Q: What does r2SCAN+rVV10 give for MgHfO3 (space group No. 148)?
A: The V/N is 11.4 Å^3/atom.